{"compound": "CdZn₃Se₄", "space_group": "P4̄3m, no. 215", "method": "r2SCAN", "position of the strongest infrared absorption band [cm-1]": 194, "infrared intensity IIR of the strongest IR-active phonon [km/mol]": 936, "summed IR intensity ΣI_IR [km/mol]": 1379, "maximum polar-mode LO frequency ωLO [cm-1]": 237}
{"compound": "scheelite-type potassium perruthenate", "method": "PBEsol+U", "position of the strongest infrared absorption band [cm-1]": 875, "infrared intensity IIR of the strongest IR-active phonon [km/mol]": 805, "summed IR intensity ΣI_IR [km/mol]": 1670, "maximum polar-mode LO frequency ωLO [cm-1]": 907}
{"compound": "wurtzite gallium arsenide", "space_group": "P6₃mc, no. 186", "method": "r2SCAN", "position of the strongest infrared absorption band [cm-1]": 266, "infrared intensity IIR of the strongest IR-active phonon [km/mol]": 221, "summed IR intensity ΣI_IR [km/mol]": 353, "maximum polar-mode LO frequency ωLO [cm-1]": 287, "experiment": "GaAs (F-43m): zone-centre LO phonon = 292 cm⁻¹ (300 K, Raman)"}
{"compound": "KNa₂AuO₂", "space_group": "Pnnm, no. 58", "method": "r2SCAN", "position of the strongest infrared absorption band [cm-1]": 546, "infrared intensity IIR of the strongest IR-active phonon [km/mol]": 537, "summed IR intensity ΣI_IR [km/mol]": 1670, "maximum polar-mode LO frequency ωLO [cm-1]": 637}
{"compound": "GeAsSe", "space_group": "C2/m, no. 12", "method": "r2SCAN+rVV10 and r2SCAN", "position of the strongest infrared absorption band [cm-1]": 271, "infrared intensity IIR of the strongest IR-active phonon [km/mol]": 160, "summed IR intensity ΣI_IR [km/mol]": 402, "maximum polar-mode LO frequency ωLO [cm-1]": 303}
{"compound": "Mg₃₀CdZnO₃₂", "space_group": "P4/mmm, no. 123", "method": "r2SCAN", "position of the strongest infrared absorption band [cm-1]": 385, "infrared intensity IIR of the strongest IR-active phonon [km/mol]": 19232, "summed IR intensity ΣI_IR [km/mol]": 38351, "maximum polar-mode LO frequency ωLO [cm-1]": 713}
{"compound": "La₄Al₆O₁₅", "space_group": "C2/c, no. 15", "method": "r2SCAN", "position of the strongest infrared absorption band [cm-1]": 711, "infrared intensity IIR of the strongest IR-active phonon [km/mol]": 1406, "summed IR intensity ΣI_IR [km/mol]": 18436, "maximum polar-mode LO frequency ωLO [cm-1]": 919}
{"compound": "La₂Fe₂S₅", "space_group": "Cmc2₁, no. 36", "method": "r2SCAN and PBEsol+U", "position of the strongest infrared absorption band [cm-1]": 213, "infrared intensity IIR of the strongest IR-active phonon [km/mol]": 780, "summed IR intensity ΣI_IR [km/mol]": 4585}
{"compound": "Sr₃CaNi₂W₂O₁₂", "space_group": "P1, no. 1", "method": "r2SCAN+U and HSE06", "position of the strongest infrared absorption band [cm-1]": 621, "infrared intensity IIR of the strongest IR-active phonon [km/mol]": 2472, "summed IR intensity ΣI_IR [km/mol]": 20206, "maximum polar-mode LO frequency ωLO [cm-1]": 843}
{"compound": "As₂Se₂S", "space_group": "C2/m, no. 12", "method": "r2SCAN+rVV10 and r2SCAN", "position of the strongest infrared absorption band [cm-1]": 98, "infrared intensity IIR of the strongest IR-active phonon [km/mol]": 952, "summed IR intensity ΣI_IR [km/mol]": 3026, "maximum polar-mode LO frequency ωLO [cm-1]": 345}
{"compound": "alpha-lead(II) oxide", "method": "r2SCAN+rVV10 and r2SCAN", "position of the strongest infrared absorption band [cm-1]": 254, "infrared intensity IIR of the strongest IR-active phonon [km/mol]": 1341, "summed IR intensity ΣI_IR [km/mol]": 1699, "maximum polar-mode LO frequency ωLO [cm-1]": 491}
{"compound": "BaZr(BO3)2", "space_group": "R-3c", "method": "r2SCAN", "position of the strongest infrared absorption band [cm-1]": 1232, "infrared intensity IIR of the strongest IR-active phonon [km/mol]": 7118, "summed IR intensity ΣI_IR [km/mol]": 11291, "maximum polar-mode LO frequency ωLO [cm-1]": 1400}
{"compound": "BaMo₂O₄(PO₄)₂", "space_group": "P2₁/c, no. 14", "method": "r2SCAN", "position of the strongest infrared absorption band [cm-1]": 951, "infrared intensity IIR of the strongest IR-active phonon [km/mol]": 2540, "summed IR intensity ΣI_IR [km/mol]": 16518, "maximum polar-mode LO frequency ωLO [cm-1]": 1137}
{"compound": "TcP3", "space_group": "Pnma", "method": "r2SCAN", "position of the strongest infrared absorption band [cm-1]": 233, "infrared intensity IIR of the strongest IR-active phonon [km/mol]": 1125, "summed IR intensity ΣI_IR [km/mol]": 3316, "maximum polar-mode LO frequency ωLO [cm-1]": 511}
{"compound": "LiAlSiO4·H2O", "space_group": "Pna21", "method": "r2SCAN", "position of the strongest infrared absorption band [cm-1]": 931, "infrared intensity IIR of the strongest IR-active phonon [km/mol]": 751, "summed IR intensity ΣI_IR [km/mol]": 6444, "maximum polar-mode LO frequency ωLO [cm-1]": 3691}
{"compound": "BaAgP", "space_group": "P6₃/mmc, no. 194", "method": "r2SCAN+rVV10 and r2SCAN", "position of the strongest infrared absorption band [cm-1]": 215, "infrared intensity IIR of the strongest IR-active phonon [km/mol]": 790, "summed IR intensity ΣI_IR [km/mol]": 1204, "maximum polar-mode LO frequency ωLO [cm-1]": 261}
{"compound": "monticellite (calcium magnesium orthosilicate)", "space_group": "Pnma, no. 62", "method": "r2SCAN", "position of the strongest infrared absorption band [cm-1]": 874, "infrared intensity IIR of the strongest IR-active phonon [km/mol]": 710, "summed IR intensity ΣI_IR [km/mol]": 4226, "maximum polar-mode LO frequency ωLO [cm-1]": 1048}
{"compound": "Ba₂CrNbO₆", "space_group": "Fm3̄m, no. 225", "method": "r2SCAN+U and HSE06", "position of the strongest infrared absorption band [cm-1]": 303, "infrared intensity IIR of the strongest IR-active phonon [km/mol]": 10509, "summed IR intensity ΣI_IR [km/mol]": 14088, "maximum polar-mode LO frequency ωLO [cm-1]": 706}
{"compound": "stannite copper zinc germanium sulfide", "space_group": "I4̄2m, no. 121", "method": "r2SCAN", "position of the strongest infrared absorption band [cm-1]": 356, "infrared intensity IIR of the strongest IR-active phonon [km/mol]": 509, "summed IR intensity ΣI_IR [km/mol]": 1676, "maximum polar-mode LO frequency ωLO [cm-1]": 386}
{"compound": "Tb₄N₂Se₃", "space_group": "C2/m, no. 12", "method": "r2SCAN", "position of the strongest infrared absorption band [cm-1]": 574, "infrared intensity IIR of the strongest IR-active phonon [km/mol]": 3391, "summed IR intensity ΣI_IR [km/mol]": 7845, "maximum polar-mode LO frequency ωLO [cm-1]": 683}
{"compound": "AgBiSCl₂", "space_group": "Cmcm, no. 63", "method": "r2SCAN", "position of the strongest infrared absorption band [cm-1]": 82, "infrared intensity IIR of the strongest IR-active phonon [km/mol]": 403, "summed IR intensity ΣI_IR [km/mol]": 1436, "maximum polar-mode LO frequency ωLO [cm-1]": 310}
{"compound": "Hg(ClO₃)(OH)", "space_group": "Pbcm, no. 57", "method": "r2SCAN+rVV10 and r2SCAN", "position of the strongest infrared absorption band [cm-1]": 3289, "infrared intensity IIR of the strongest IR-active phonon [km/mol]": 2224, "summed IR intensity ΣI_IR [km/mol]": 5113, "maximum polar-mode LO frequency ωLO [cm-1]": 3367}
{"compound": "Ca₃BiAs", "space_group": "Pmmn, no. 59", "method": "r2SCAN+rVV10 and r2SCAN", "position of the strongest infrared absorption band [cm-1]": 178, "infrared intensity IIR of the strongest IR-active phonon [km/mol]": 454, "summed IR intensity ΣI_IR [km/mol]": 1604, "maximum polar-mode LO frequency ωLO [cm-1]": 256}
{"compound": "Sr3P4", "space_group": "Fdd2", "method": "r2SCAN+rVV10 and r2SCAN", "position of the strongest infrared absorption band [cm-1]": 188, "infrared intensity IIR of the strongest IR-active phonon [km/mol]": 286, "summed IR intensity ΣI_IR [km/mol]": 2215, "maximum polar-mode LO frequency ωLO [cm-1]": 412}
{"compound": "BiIn₂S₄", "space_group": "P4/nnc, no. 126", "method": "r2SCAN+rVV10 and r2SCAN", "position of the strongest infrared absorption band [cm-1]": 152, "infrared intensity IIR of the strongest IR-active phonon [km/mol]": 1113, "summed IR intensity ΣI_IR [km/mol]": 2859, "maximum polar-mode LO frequency ωLO [cm-1]": 345}
{"compound": "AgNb₂F₁₂", "space_group": "P1̄, no. 2", "method": "r2SCAN+rVV10 and HSE06", "position of the strongest infrared absorption band [cm-1]": 596, "infrared intensity IIR of the strongest IR-active phonon [km/mol]": 995, "summed IR intensity ΣI_IR [km/mol]": 5418, "maximum polar-mode LO frequency ωLO [cm-1]": 757}
{"compound": "CdBeS₂", "space_group": "I4̄2d, no. 122", "method": "r2SCAN", "position of the strongest infrared absorption band [cm-1]": 519, "infrared intensity IIR of the strongest IR-active phonon [km/mol]": 896, "summed IR intensity ΣI_IR [km/mol]": 1913, "maximum polar-mode LO frequency ωLO [cm-1]": 575}
{"compound": "FeIn2SbO7", "space_group": "Imma", "method": "r2SCAN+U and HSE06", "position of the strongest infrared absorption band [cm-1]": 398, "infrared intensity IIR of the strongest IR-active phonon [km/mol]": 1200, "summed IR intensity ΣI_IR [km/mol]": 8967, "maximum polar-mode LO frequency ωLO [cm-1]": 864}
{"compound": "Y3Si3O10F", "space_group": "P21/c", "method": "r2SCAN", "position of the strongest infrared absorption band [cm-1]": 896, "infrared intensity IIR of the strongest IR-active phonon [km/mol]": 964, "summed IR intensity ΣI_IR [km/mol]": 12984, "maximum polar-mode LO frequency ωLO [cm-1]": 1078}
{"compound": "Ba₄Si₂Te₅Se₃", "space_group": "P1, no. 1", "method": "r2SCAN+rVV10 and r2SCAN", "position of the strongest infrared absorption band [cm-1]": 366, "infrared intensity IIR of the strongest IR-active phonon [km/mol]": 526, "summed IR intensity ΣI_IR [km/mol]": 2650, "maximum polar-mode LO frequency ωLO [cm-1]": 416}
{"compound": "33R-SiC", "space_group": "R3m", "method": "r2SCAN", "position of the strongest infrared absorption band [cm-1]": 800, "infrared intensity IIR of the strongest IR-active phonon [km/mol]": 1684, "summed IR intensity ΣI_IR [km/mol]": 2587, "maximum polar-mode LO frequency ωLO [cm-1]": 978, "experiment": "SiC (zincblende, F-43m): zone-centre LO phonon = 962 cm⁻¹ (298 K)"}
{"compound": "Tl₂PbCu(NO₂)₆", "space_group": "Fmmm, no. 69", "method": "r2SCAN and HSE06", "position of the strongest infrared absorption band [cm-1]": 1267, "infrared intensity IIR of the strongest IR-active phonon [km/mol]": 2401, "summed IR intensity ΣI_IR [km/mol]": 9864, "maximum polar-mode LO frequency ωLO [cm-1]": 1386}